DFT results

According to r2SCAN+U+rVV10, RbCuCl3 in Pbcn has a net moment of 0.00 μB/formula unit.